{"formula": "Sr2BiVO6", "sg": "Cmc21", "xc": "r2SCAN", "remark": "signs depend on the cell's orientation", "clamped-ion electro-optic coefficient r13 [pm/V]": 0.44, "clamped-ion electro-optic coefficient r23 [pm/V]": 0.35, "clamped-ion electro-optic coefficient r42 [pm/V]": 0.30, "clamped-ion electro-optic coefficient r51 [pm/V]": 0.38, "clamped-ion electro-optic coefficient r33 [pm/V]": -0.61}
{"formula": "Ba₂CaBi₂", "sg": "Cmc2₁", "xc": "r2SCAN and r2SCAN+rVV10", "remark": "signs depend on the cell's orientation", "clamped-ion electro-optic coefficient r23 [pm/V]": 1.90, "clamped-ion electro-optic coefficient r42 [pm/V]": 1.85, "clamped-ion electro-optic coefficient r33 [pm/V]": -1.08, "clamped-ion electro-optic coefficient r13 [pm/V]": -0.02, "clamped-ion electro-optic coefficient r51 [pm/V]": -0.02}
{"formula": "Hf₂(PO₄)₂(SO₄)", "sg": "Cc", "xc": "r2SCAN", "remark": "signs depend on the cell's orientation", "clamped-ion electro-optic coefficient r11 [pm/V]": 0.13, "clamped-ion electro-optic coefficient r62 [pm/V]": 0.05, "clamped-ion electro-optic coefficient r23 [pm/V]": -0.23, "clamped-ion electro-optic coefficient r51 [pm/V]": 0.22, "clamped-ion electro-optic coefficient r53 [pm/V]": -0.10, "clamped-ion electro-optic coefficient r13 [pm/V]": 0.21}
{"formula": "Ag₅AuF₄", "sg": "Cm", "xc": "r2SCAN", "remark": "signs depend on the cell's orientation", "clamped-ion electro-optic coefficient r31 [pm/V]": -0.72, "clamped-ion electro-optic coefficient r11 [pm/V]": -0.82, "clamped-ion electro-optic coefficient r53 [pm/V]": -0.88, "clamped-ion electro-optic coefficient r21 [pm/V]": 0.38, "clamped-ion electro-optic coefficient r23 [pm/V]": -0.31, "clamped-ion electro-optic coefficient r33 [pm/V]": -0.57}
{"formula": "ordered Sc₀.₁₂₅Ga₀.₈₇₅N", "sg": "Cm", "xc": "r2SCAN", "remark": "signs depend on the cell's orientation", "clamped-ion electro-optic coefficient r42 [pm/V]": -0.38, "clamped-ion electro-optic coefficient r23 [pm/V]": -0.38, "clamped-ion electro-optic coefficient r33 [pm/V]": 0.35, "clamped-ion electro-optic coefficient r53 [pm/V]": 0.61, "clamped-ion electro-optic coefficient r62 [pm/V]": 0.58, "clamped-ion electro-optic coefficient r31 [pm/V]": 0.63}
{"formula": "RhSbS", "sg": "P2₁3", "xc": "r2SCAN", "remark": "signs depend on the cell's orientation", "clamped-ion electro-optic coefficient r41 [pm/V]": 0.43}
{"formula": "ordered MgTe₀.₅Se₀.₅", "sg": "Cm", "xc": "r2SCAN and r2SCAN+rVV10", "remark": "signs depend on the cell's orientation", "clamped-ion electro-optic coefficient r23 [pm/V]": 1.03, "clamped-ion electro-optic coefficient r42 [pm/V]": 1.03, "clamped-ion electro-optic coefficient r11 [pm/V]": -1.18, "clamped-ion electro-optic coefficient r31 [pm/V]": 0.69, "clamped-ion electro-optic coefficient r53 [pm/V]": 0.69, "clamped-ion electro-optic coefficient r21 [pm/V]": 0.48}
{"formula": "gamma-sodium aluminate", "xc": "r2SCAN", "remark": "signs depend on the cell's orientation", "clamped-ion electro-optic coefficient r41 [pm/V]": 0.00}
{"formula": "silver zinc tin sulfide", "sg": "I4̄", "xc": "r2SCAN", "remark": "signs depend on the cell's orientation", "clamped-ion electro-optic coefficient r41 [pm/V]": -2.16, "clamped-ion electro-optic coefficient r63 [pm/V]": -2.13, "clamped-ion electro-optic coefficient r13 [pm/V]": -0.98, "clamped-ion electro-optic coefficient r51 [pm/V]": -1.00}
{"formula": "MgGa2O4", "sg": "P4122", "xc": "r2SCAN", "remark": "signs depend on the cell's orientation", "clamped-ion electro-optic coefficient r41 [pm/V]": 0.00}
{"formula": "Ca₂BiSbO₆", "sg": "R3", "xc": "r2SCAN", "remark": "signs depend on the cell's orientation", "clamped-ion electro-optic coefficient r33 [pm/V]": 1.18, "clamped-ion electro-optic coefficient r51 [pm/V]": 0.45, "clamped-ion electro-optic coefficient r13 [pm/V]": 0.45, "clamped-ion electro-optic coefficient r11 [pm/V]": -0.16, "clamped-ion electro-optic coefficient r22 [pm/V]": -0.21, "clamped-ion electro-optic coefficient r41 [pm/V]": 0.00}
{"formula": "Ba₄BiAsO", "sg": "I4mm", "xc": "r2SCAN and r2SCAN+rVV10", "remark": "signs depend on the cell's orientation", "clamped-ion electro-optic coefficient r33 [pm/V]": -2.83, "clamped-ion electro-optic coefficient r51 [pm/V]": 1.03, "clamped-ion electro-optic coefficient r13 [pm/V]": 0.97}
{"formula": "MgZnSi₂P₄", "sg": "I4̄", "xc": "r2SCAN", "remark": "signs depend on the cell's orientation", "clamped-ion electro-optic coefficient r63 [pm/V]": -2.63, "clamped-ion electro-optic coefficient r41 [pm/V]": -2.60, "clamped-ion electro-optic coefficient r13 [pm/V]": -0.16, "clamped-ion electro-optic coefficient r51 [pm/V]": -0.16}
{"formula": "ordered Mg₀.₅Zn₀.₅Se", "sg": "I4̄2d", "xc": "r2SCAN and r2SCAN+rVV10", "remark": "signs depend on the cell's orientation", "clamped-ion electro-optic coefficient r41 [pm/V]": -1.46, "clamped-ion electro-optic coefficient r63 [pm/V]": -1.48}
{"formula": "Ag₂SiSe₃", "sg": "Cc", "xc": "r2SCAN and r2SCAN+rVV10", "remark": "signs depend on the cell's orientation", "clamped-ion electro-optic coefficient r11 [pm/V]": 3.02, "clamped-ion electro-optic coefficient r21 [pm/V]": -1.38, "clamped-ion electro-optic coefficient r62 [pm/V]": -1.72, "clamped-ion electro-optic coefficient r23 [pm/V]": 0.92, "clamped-ion electro-optic coefficient r42 [pm/V]": 0.99, "clamped-ion electro-optic coefficient r31 [pm/V]": -0.74}
{"formula": "keatite (silica)", "sg": "P4₃2₁2", "xc": "r2SCAN", "remark": "signs depend on the cell's orientation", "clamped-ion electro-optic coefficient r41 [pm/V]": 0.00}
{"formula": "NaSnP", "sg": "P6₃mc", "xc": "r2SCAN and r2SCAN+rVV10", "remark": "signs depend on the cell's orientation", "clamped-ion electro-optic coefficient r33 [pm/V]": 2.67, "clamped-ion electro-optic coefficient r13 [pm/V]": -0.44, "clamped-ion electro-optic coefficient r51 [pm/V]": -0.67}
{"formula": "BaCuPS₄", "sg": "I4̄", "xc": "r2SCAN and r2SCAN+rVV10", "remark": "signs depend on the cell's orientation", "clamped-ion electro-optic coefficient r51 [pm/V]": 5.49, "clamped-ion electro-optic coefficient r41 [pm/V]": 2.84, "clamped-ion electro-optic coefficient r13 [pm/V]": 4.63, "clamped-ion electro-optic coefficient r63 [pm/V]": 2.40}
{"formula": "TlTbP₂Se₆", "sg": "P2₁", "xc": "r2SCAN and r2SCAN+rVV10", "remark": "signs depend on the cell's orientation", "clamped-ion electro-optic coefficient r22 [pm/V]": -2.85, "clamped-ion electro-optic coefficient r61 [pm/V]": -0.27, "clamped-ion electro-optic coefficient r43 [pm/V]": -0.78, "clamped-ion electro-optic coefficient r12 [pm/V]": -0.27, "clamped-ion electro-optic coefficient r63 [pm/V]": 0.15, "clamped-ion electro-optic coefficient r32 [pm/V]": -0.76}
{"formula": "SrAg₂SnSe₂S₂", "sg": "C2", "xc": "r2SCAN and r2SCAN+rVV10", "remark": "signs depend on the cell's orientation", "clamped-ion electro-optic coefficient r43 [pm/V]": 0.91, "clamped-ion electro-optic coefficient r32 [pm/V]": 1.04, "clamped-ion electro-optic coefficient r12 [pm/V]": -0.83, "clamped-ion electro-optic coefficient r61 [pm/V]": -0.68, "clamped-ion electro-optic coefficient r22 [pm/V]": 0.63, "clamped-ion electro-optic coefficient r41 [pm/V]": -0.12}
{"formula": "molybdenum ditelluride", "sg": "P6̄m2", "xc": "r2SCAN and r2SCAN+rVV10", "remark": "signs depend on the cell's orientation", "clamped-ion electro-optic coefficient r22 [pm/V]": 0.08}
{"formula": "CsTbSiS4", "sg": "P212121", "xc": "r2SCAN and r2SCAN+rVV10", "remark": "signs depend on the cell's orientation", "clamped-ion electro-optic coefficient r52 [pm/V]": 0.16, "clamped-ion electro-optic coefficient r63 [pm/V]": 0.14, "clamped-ion electro-optic coefficient r41 [pm/V]": 0.17}
{"formula": "In₃AsTeSe₂", "sg": "Cm", "xc": "r2SCAN and r2SCAN+rVV10", "remark": "signs depend on the cell's orientation", "clamped-ion electro-optic coefficient r42 [pm/V]": 4.68, "clamped-ion electro-optic coefficient r23 [pm/V]": 4.45, "clamped-ion electro-optic coefficient r53 [pm/V]": 2.83, "clamped-ion electro-optic coefficient r31 [pm/V]": 2.86, "clamped-ion electro-optic coefficient r11 [pm/V]": -3.44, "clamped-ion electro-optic coefficient r62 [pm/V]": 1.04}
{"formula": "MgGeSb₂", "sg": "I4̄2d", "xc": "r2SCAN and r2SCAN+rVV10", "remark": "signs depend on the cell's orientation", "clamped-ion electro-optic coefficient r63 [pm/V]": -8.98, "clamped-ion electro-optic coefficient r41 [pm/V]": -8.20}